Within PET-OMat-S (machine-learned potential), CrV₅ [P4/mmm] is found to have a unit-cell volume of 78.49 Å³ and a number of formula units Z of 1.

WVGe₄ [P4/mmm] was studied in r²SCAN, where its unit-cell volume equals 88.53 Å³, its number of atoms in the cell equals 6 and its volume per atom equals 14.76 Å³.

Within r²SCAN, Rh₂Mg₂Ca [P4/mbm] is found to have a unit-cell volume of 178.8 Å³, a number of formula units Z of 2 and a volume per atom of 17.88 Å³.

SrKCO₃F [P6̄m2] was studied in GGA-PBEsol, where its unit-cell volume (Z = 1) equals 111.5 Å³.